Calculations on In₃O₄F in No. 9 with r2SCAN yield a ΔE_f of -1.94 eV/atom.